Crystal & Symmetry & System & Method & Remark & Result \\
\hline
Cd$_{2}$Ge$_{2}$PBi$_{2}$As & P1 & ordered, space group P1, 67% unlike pairs & SevenNet-l3i5 (machine-learned potential) & doubtful: it relaxed to a cell whose proportions differ from the given one's by over 8% & E − E(C2 ordering) -30.29 meV per atom \\
strontium cobalt oxide Sr$_{2}$Co$_{2}$O$_{5}$ & P1 & - & r²SCAN+U & - & 3d-projected electron count per Co site in the occupied bands 6.9; occupied Co 3d band center relative to the valence band maximum -4.35 eV; 2p-projected electron count per O site in the occupied bands 5.2; occupied O 2p band center relative to the valence band maximum -2.50 eV \\
Ce$_{4}$CI$_{2}$Br$_{3}$ & C2/m & - & r²SCAN+U & - & magnitude of the Ce spin magnetic moment with spin-orbit coupling 0.99 Bohr magnetons \\
CuSiO3 & Pmma & - & r²SCAN+U+rVV10 & - & stabilisation energy of spiral magnetic order with respect to the lowest-energy collinear order 0.4 meV per magnetic atom \\
sodium dysprosium scandium telluride Na$_{4}$DySc$_{3}$Te$_{8}$ & R-3m & - & r²SCAN+rVV10 & - & average electron effective mass 0.67 m₀ \\
cesium silver yttrium bromide CsAgYBr$_{5}$ & C2/c & - & r²SCAN+rVV10 & - & occupied Br 4p band center relative to the valence band maximum -1.93 eV \\
Mn$_{4}$P$_{6}$N$_{12}$S & I-43m & - & r²SCAN shifted to the HSE06 gap & - & n$_{∞}$ 1.98; high-frequency dielectric constant ε$_{∞}$ 3.92; refractive index at 589 nm 2.01; V-number 42; threshold energy for direct absorption of 1 per micrometer 5.22 eV; calculated absorption onset energy minus bandgap 0.19 eV \\
lithium copper thorium sulfide LiCuThS$_{3}$ & Cmcm & - & r²SCAN & - & ΔE$_{f}$ -1.5 eV per atom \\
(H3O)UVO6 & P21/c & - & HSE & - & calculated band gap 3.9 eV \\
intermetallic Pt$_{2}$Cu$_{3}$ & R-3m & - & r²SCAN & - & mean ε2 over 800–2500 nm (interband only, no Drude term) 45 \\
niobium palladium telluride NbPdTe$_{2}$ & P2$_{1}$/c & - & r²SCAN+rVV10 & - & g(E$_{F}$) 0.35 per eV per atom \\
intermetallic TiNiAu & I4mm & - & r²SCAN & - & imaginary dielectric function ε$_{2}$ (interband only) at 3 eV 27; imaginary dielectric function ε$_{2}$ (interband only) at 5 eV 7.2 \\
ZnS2O6·6H2O & P-1 & - & r²SCAN+rVV10 & - & effective mass of holes at 4° to the a-axis 4.8 m₀; hole effective mass m$_{h}$* at 12° from [010] 9.6 m₀; hole effective mass m$_{h}$* at 10° from the (001) normal 44 m₀ \\
intermetallic YNi$_{2}$Ga$_{5}$ & Immm & - & r²SCAN & - & shear modulus 52.9 GPa; Young modulus 137 GPa; Poisson ratio 0.29; D$_{calc}$ 7.22 g/cm^3; bulk modulus (K) 108 GPa; universal elastic anisotropy (A$_{U}$) 0.24 \\
BSb & P4$_{2}$/mnm & - & r²SCAN & - & hole effective mass m$_{h}$* harmonically averaged over directions 0.261 m₀ \\
Ca2ZrO3 & R-3 & - & r²SCAN & - & maximum local moment m$_{max}$ 0.12 Bohr magnetons \\
intermetallic Zn$_{12}$Bi & I4/mmm & - & r²SCAN & - & imaginary dielectric function ε$_{2}$ (interband only) at 3 eV 8.5; imaginary dielectric function ε$_{2}$ (interband only) at 5 eV 1.8 \\
Ti$_{2}$AlC(0001)/KErTe$_{2}$(10-14) junction & - & - & r²SCAN+rVV10 & this method failed a lab check: work of separation & interface separation energy 1.57 J/m² \\
Li2CaMgCl6 & R3 & Cu substituting for Ca, 1 in 4 & DFT-LDA & doubtful: it includes the strain energy of another functional's geometry & substitution energy E$_{sub}$ 6.8 eV \\
AlBO$_{3}$ & P2$_{1}$/c & - & HSE & - & calculated band gap 8.3 eV \\
intermetallic TiV$_{4}$Fe$_{5}$ & P4/mmm & - & r²SCAN & - & magnetization M 0.4 Bohr magnetons per atom \\
C15H11Br2CuN2O & P-1 & - & r²SCAN+rVV10 & - & size of the O NMR quadrupolar coupling C$_{Q}$ 7.98 MHz; highest O NQR frequency 2.36 MHz \\
Tl3SbS3 & R3m & Cl on S's site, in the growth that favours it most & r²SCAN+rVV10 with HSE06 band edges & - & E$_{form}$ at the VBM (q = +1) -0.35 eV; E$_{form}$ at the VBM (q = 0) 1.20 eV; E$_{form}$ at the VBM (q = -1) 2.80 eV \\
Ba2AuTe2F2 & No. 115 & - & r²SCAN+rVV10 & - & resistivity–mean free path product along the worst axis 829 ×10⁻¹⁶ Ω m² \\
intermetallic FeIr$_{3}$Zn$_{2}$ & Cmmm & - & r²SCAN & - & elastic stiffness C11 410 GPa; elastic stiffness C12 121 GPa; elastic stiffness C13 196 GPa; elastic stiffness C22 405 GPa; elastic stiffness C23 193 GPa; elastic stiffness C33 327 GPa \\
magnesium titanium nitride MgTiN$_{2}$ & R-3m & - & r²SCAN & - & conduction-band effective mass parallel to the ab plane 0.45 m₀; electron effective mass along the c axis 0.58 m₀ \\
yttrium nickel boride YNiB$_{4}$ & Cmmm & - & r²SCAN & - & imaginary dielectric function ε$_{2}$ (interband only) at 0.5 eV 45; imaginary dielectric function ε$_{2}$ (interband only) at 0.75 eV 27; imaginary dielectric function ε$_{2}$ (interband only) at 1 eV 20; imaginary dielectric function ε$_{2}$ (interband only) at 1.25 eV 15; imaginary dielectric function ε$_{2}$ (interband only) at 1.5 eV 11; imaginary dielectric function ε$_{2}$ (interband only) at 2 eV 12 \\
potassium bismuth zinc oxide KBiZn$_{4}$O$_{7}$ & P6$_{3}$mc & - & r²SCAN & - & average K Bader charge 0.87 e; average Bi Bader charge 2.59 e; average Zn Bader charge 1.30 e; average O Bader charge -1.24 e \\
C$_{8}$H$_{4}$Cl$_{2}$CuN$_{2}$S$_{4}$ & C2/m & - & r²SCAN+rVV10 & - & partial DOS of Cu 3d states at E$_{F}$ per eV and Cu atom 1.22; partial DOS of C 2p states at E$_{F}$ per eV and C atom 0.12; partial DOS of N 2p states at E$_{F}$ per eV and N atom 0.22; partial DOS of H 1s states at E$_{F}$ per eV and H atom 0.004; partial DOS of S 3p states at E$_{F}$ per eV and S atom 0.27; partial DOS of Cl 3p states at E$_{F}$ per eV and Cl atom 0.25 \\
SrNiSO6 & P312 & - & HSE & - & incompressibility 136 GPa \\
Sn$_{6}$Sb$_{2}$AsTe$_{3}$ & C2/m & - & r²SCAN+rVV10 & - & elastic stiffness C44 29.1 GPa; elastic stiffness C55 28.8 GPa; elastic stiffness C66 22.5 GPa; elastic stiffness C15 -13.0 GPa; elastic stiffness C25 9.9 GPa; elastic stiffness C35 -0.2 GPa \\
Zr$_{2}$Fe$_{2}$GeSiC & Cm & - & r²SCAN & - & partial DOS of Zr 4d states at E$_{F}$ per eV and Zr atom 0.42; partial DOS of Fe 3d states at E$_{F}$ per eV and Fe atom 0.40; partial DOS of Ge 4s states at E$_{F}$ per eV and Ge atom 0.006; partial DOS of Ge 4p states at E$_{F}$ per eV and Ge atom 0.089; partial DOS of Si 3p states at E$_{F}$ per eV and Si atom 0.10; partial DOS of C 2p states at E$_{F}$ per eV and C atom 0.077 \\